Simulation summary

Formula  Space group  Case  Functional  Adsorption energy E_ads of C at the r2SCAN level [eV]  r2SCAN-calculated adsorption energy E_ads for CH3 [eV]  r²SCAN adsorption energy difference ΔE_C − ΔE_CH3 [eV]
PdAsSe  P2_13, no. 198  (100) facet  r²SCAN  4.549  0.44  4.11